Computed values

r2SCAN+rVV10 gives YCuMnGe2 in I-4m2, no. 119 a cell volume V (10 atoms) of 172.4 Å³ and a volume per atom of 17.24 Å³.
DFT (r2SCAN) gives CaLa4N4 in I4/m, no. 87 a conventional cell volume of 366.1 Å³, a number of formula units Z of 2 and a volume per atom of 20.34 Å³.
DFT (r2SCAN) predicts that MgNiSn2 in Cmmm, no. 65 has a conventional cell volume of 169.0 Å³ and a number of formula units Z of 2.
DFT (r2SCAN) gives Sr6HoSc(BO3)6 in R-3, no. 148 a unit cell volume (hexagonal axes, 96 atoms) of 1201 Å³.
hybrid DFT (HSE06) predicts that MgLaNi2P2 in P-3m1, no. 164 has a unit cell volume of 94.95 Å³ and a number of formula units Z of 1.
r2SCAN+rVV10 predicts that KSc24Te27 in P-62m has a unit cell volume of 1435 Å³, a number of formula units Z of 1 and a volume per atom of 27.59 Å³.
mBEEF gives Ba4Bi2S in I4/mmm a volume of the conventional unit cell of 633.3 Å³ and a number of formula units Z of 2.
rVV10 predicts that Ga2Br4ICl in Cm has a conventional cell volume of 463.7 Å³, a number of formula units Z of 2 and a volume per atom of 28.98 Å³.
hybrid DFT (HSE06) gives Sr3CaS4 in Cmmm, no. 65 a cell volume V of 423.3 Å³ and a number of formula units Z of 2.
DFT (r2SCAN) predicts that Ru3WO8 in Immm has a cell volume of 257.5 Å³ and a number of formula units Z of 2.
PET-OMAD-S+D3(BJ) (machine-learned potential) predicts that K2NiF4-type Ba2ZrO4 has a cell volume of 227.9 Å³ and a number of atoms in the cell of 14.
PET-OMAD-S (machine-learned potential) predicts that Hf3AlN2 in Immm, no. 71 has a unit cell volume (Z = 2) of 173.0 Å³.
SevenNet-0 (machine-learned potential) predicts that BaLa2SnO6 in P21/c, no. 14 has a volume of the unit cell of 338.7 Å³, a number of atoms in the cell of 20 and a volume per atom of 16.93 Å³.
DFT (r2SCAN) gives TaPd2Cu in I4/mmm, no. 139 a unit cell volume (Z = 2) of 116.1 Å³.
DFT (r2SCAN) gives TiPdPt2 in P4/mmm, no. 123 a volume of the conventional unit cell of 59.80 Å³ and a number of formula units Z of 1.
PET-OMat-S (machine-learned potential) predicts that Sn2CSi5 in Cmm2 has a volume of the unit cell of 331.9 Å³ and a number of formula units Z of 2.
DFT (r2SCAN) gives MoIn4 in Im-3m, no. 229 a cell volume V (Z = 2) of 257.0 Å³.
MS1 predicts that LaLiOSe in P4/nmm has a volume of the unit cell (Z = 2) of 151.4 Å³.
WC predicts that HgCdSe2 in P3m1, no. 156 has a cell volume (4 atoms) of 114.8 Å³ and a volume per atom of 28.70 Å³.
SG4 gives CsHgNO3Cl2 in P63/mmc, no. 194 (remark: doubtful: it relaxed to a cell whose proportions differ from the given one's by over 8%) a conventional cell volume of 373.3 Å³ and a number of formula units Z of 2.
PET-OMat-S+D3(BJ) (machine-learned potential) gives NaTaN2 in R-3m, no. 166 a cell volume V (hexagonal axes) of 141.1 Å³ and a number of atoms in the cell of 12.
DFT (r2SCAN) predicts that MnCr2TaO8 in Cmmm, no. 65 (remark: not the ground state) has a volume of the conventional unit cell of 242.3 Å³ and a number of formula units Z of 2.
DFT (r2SCAN) gives caesium hexafluoroantimonate (CsSbF6) in R-3, no. 148 a unit cell volume (hexagonal axes) of 434.2 Å³ and a number of atoms in the cell of 24.
DFT (r2SCAN) predicts that RbLiMgS2 in I-4m2, no. 119 has a volume of the conventional unit cell of 233.6 Å³ and a number of atoms in the cell of 10.